First-principles data

PBEsol+DMFT run on Ru₂IrSi₃ in P4/mmm finished: electronic heat capacity coefficient γ = 7.680 mJ/(mol K²)
PBEsol+DMFT run on 2H-VTe₂ finished: electronic heat capacity coefficient γ = 21.180 mJ/(mol K²)
PBEsol+DMFT run on cubic PbVO₃ finished: electronic heat capacity coefficient γ = 8.175 mJ/(mol K²)
PBEsol+DMFT run on VCo3, (0001) film, about 14 Å thick, with Fe for the outermost Co finished: electronic heat capacity coefficient γ = 32.312 mJ/(mol K²)